DFT results

Crystal; Space group; Method; Result
HfZnAg₂Te₄; I4̄, No. 82; B3LYP; cell volume (Z = 2) 548.3 Å³
TiMoCu2; P-6m2; PBEsol; unit cell volume (4 atoms) 54.65 Å³
K4Mg3ZnAs4; P-42m; r²SCAN; "unit-cell volume 311.3 Å³; number of formula units Z 1"
NiCo₂Ge₃; P2₁2₁2₁, No. 19; r²SCAN; "unit cell volume 293.3 Å³; number of atoms in the cell 24"
SnTiSe₄; P2₁/m, No. 11; LDA; "cell volume V 278.9 Å³; number of formula units Z 2"
CoW₄MoTa₆; Imm2, No. 44; r²SCAN; "unit cell volume 392.9 Å³; number of atoms in the cell 24; volume per atom 16.37 Å³"
GaAlN2; P4/nmm; r²SCAN; "conventional cell volume 70.71 Å³; number of formula units Z 2"
LuLiO₂; P4̄2₁m, No. 113; r²SCAN; "conventional cell volume (Z = 2) 91.20 Å³; volume per atom 11.40 Å³"
NiGeO₃; R3̄, No. 148; CHGNet 0.3.0 (machine-learned potential); volume of the unit cell (hexagonal axes, Z = 6) 299.4 Å³
In (indium); I4/mmm, No. 139; rVV10; "unit cell volume 56.54 Å³; number of atoms in the cell 2"
W3MoO12; P4mm; PBEsol; "volume of the conventional unit cell 223.0 Å³; number of formula units Z 1"
RuCoIr₂Si₂; P3m1, No. 156; r²SCAN; "unit-cell volume 154.6 Å³; number of atoms in the cell 12"
Al₂In₂NP₃; P3m1, No. 156; LDA; "unit-cell volume 160.7 Å³; number of formula units Z 1"
Ru₃W; I4/mmm, No. 139; r²SCAN+SOC; unit-cell volume (Z = 2) 112.9 Å³
ZnV₃; Cmmm, No. 65; r²SCAN; unit cell volume (8 atoms) 107.1 Å³
Bi₂Pd₃S₂; C2/m, No. 12; r²SCAN; "cell volume 596.7 Å³; number of formula units Z 4"
RbCs₂As₂Cl₉; P3̄m1, No. 164; r²SCAN+rVV10; "unit cell volume 405.0 Å³; number of formula units Z 1; volume per atom 28.93 Å³"
AuIn₂LuO₆; P1̄, No. 2; r²SCAN; "cell volume 127.0 Å³; number of formula units Z 1"
AuTa₅; P2/m, No. 10; BEEF-vdW; "cell volume V 109.0 Å³; number of atoms in the cell 6"
PtAl4Sn; P4/mmm; PBEsol; "unit-cell volume 117.9 Å³; number of atoms in the cell 6; volume per atom 19.65 Å³"
siderite (iron carbonate); R3̄c, No. 167; PBE; "unit cell volume (hexagonal axes) 297.8 Å³; number of formula units Z 6"
Mg5Pt2Bi2; Cmce; r²SCAN; "conventional cell volume 785.2 Å³; number of formula units Z 4; volume per atom 21.81 Å³"
TaMn2Fe2Cd; C2; PBEsol; volume of the unit cell (12 atoms) 153.8 Å³
CdPbZr₄C₂; P6̄m2, No. 187; r²SCAN; "unit-cell volume 148.3 Å³; number of atoms in the cell 8"
Ni₂CoTaSi₅; Imm2, No. 44; r²SCAN; "unit cell volume 244.9 Å³; number of formula units Z 2; volume per atom 13.61 Å³"
Bi₇SbSe₁₂; Pm, No. 6; HSE06+D3(BJ); "unit cell volume 527.5 Å³; number of atoms in the cell 20"
Ti₂ZrSi₂; P4/mbm, No. 127; BEEF-vdW; "unit cell volume 163.1 Å³; number of formula units Z 2"
ZrHf₂O₆; P3̄m1, No. 164; PET-OMat-S (machine-learned potential); "unit cell volume 98.72 Å³; number of atoms in the cell 9; volume per atom 10.97 Å³"
InGaAs2; P3m1; PET-OMat-S (machine-learned potential); "cell volume 107.1 Å³; number of formula units Z 1; volume per atom 26.77 Å³"
Ga₂MgTe₄; I4̄, No. 82; r²SCAN; conventional cell volume (Z = 2) 457.4 Å³
Ti₅Ge₃; P6₃/mcm, No. 193; PBE0; "unit-cell volume 252.5 Å³; number of atoms in the cell 16"
Au₂LiPS₄; I222, No. 23; r²SCAN+D4; "volume of the unit cell 381.4 Å³; number of atoms in the cell 16"